Formula  Symmetry  System  Method  Remark  Result
Zr4Ru  I4/m  -  PBEsol+DMFT at 600 K with a fixed double counting  -  magnetic ions' share of the states at the poorer edge of the gap by DMFT, taken as 0 if there is no gap or a wide band sets it 0.00 %
Rb2Be2Si6O15  Cmc21  -  DFT (r2SCAN)  -  nearest neighbours (Be–O) 1.57 Å; nearest neighbours (Si–O) 1.58 Å; nearest neighbours (Rb–O) 2.77 Å
Pu(HPO3)2  P-3m1  neutral vacant P site, P-rich  r²SCAN+rVV10  -  unrelaxed formation energy 14.88 eV; change of net moment 1 μB
P-43m Cu3NbSe4(110) on P-4m2 Ga2AsP(100) [zincblende (110)]  -  -  r²SCAN+rVV10  -  shortest distance across 2.20 Å
Bi2P4O13  C2/c  (001) surface, ending in BiO over 2 O  DFT (r2SCAN)  -  surface energy 0.33 J/m2
BaCrAsO6  P312  -  r²SCAN+U  -  vibrational free energy (50 K) 72 meV/atom; vibrational free energy (100 K) 70 meV/atom; vibrational free energy (200 K) 61 meV/atom; vibrational free energy (298 K) 45 meV/atom; vibrational free energy (600 K) -40 meV/atom; vibrational free energy (1000 K) -206 meV/atom
CuZn(110) on top of diamond-structured C(110)  -  -  r²SCAN+rVV10  this method failed its lab check  work of separation 3.02 J/m²; work of adhesion (at most twice the metal's surface energy) 3.02 J/m²; contact angle 30 degrees
Ba4SrGa5Sn  P-6m2  (0001) slab, BaGa-terminated, with 3 Ga beneath and, on the other side, Ba-terminated, with SrSn beneath  DFT (r2SCAN)  -  mean surface energy 0.60 J/m²; mean tensile surface stress averaged over directions 0.7 N/m
Rb2Li14Pb3O14  Immm  Li-site Cr, 8l site at (0, 0.35, 0.27)  r²SCAN with HSE06 band edges  further charges may be stable  transition level below conduction band (+4/+3) 3.05 eV; transition level above valence band (+3/+2) 2.05 eV; transition level below conduction band (+3/+2) 1.37 eV; transition level above valence band (+2/+1) 2.65 eV; transition level below conduction band (+2/+1) 0.78 eV
Na3Pa2NbN6  C2/m  -  DFT (r2SCAN)  -  field gradient Vzz (Pa) 66.0 ×10²¹ V/m²; field gradient's asymmetry (Pa) 0.02; field gradient Vzz (Nb) 7.01 ×10²¹ V/m²; field gradient's asymmetry (Nb) 0.00; quadrupole coupling size (Nb) 54.2 MHz; highest NQR line (Nb) 9.04 MHz
La5AuTe4  I4/m  -  r²SCAN+rVV10  -  bulk modulus 60 GPa
Re2SiGe  P21  -  HISS  -  volume 13.8 Å³/atom
La6Sn2N  Fm-3m  -  DFT (r2SCAN)  -  magnetic moment 0.00 μB/atom
GaAs0.5625Sb0.4375/In0.0625Al0.9375As0.5Sb0.5 interface (substrate: InP(001))  -  -  HSE06+SOC  -  electron barrier from the first layer into the second 0.470 eV; hole barrier from the first layer into the second 0.395 eV; computed first layer's gap 0.690 eV; computed second layer's gap 1.555 eV
PdAg2F  P4/mmm  -  DFT (r2SCAN)  -  nearest neighbours (Ag–F) 2.58 Å; nearest neighbours (Pd–Pd) 2.83 Å
CaAl2Te4  P4/nbm  Te-site F, optimal growth conditions for forming the defect  r²SCAN+rVV10 with HSE06 band edges  -  formation energy with Fermi level at valence band top (charge +1) 0.53 eV; formation energy with Fermi level at valence band top (charge 0) 2.17 eV; formation energy with Fermi level at valence band top (charge -1) 3.95 eV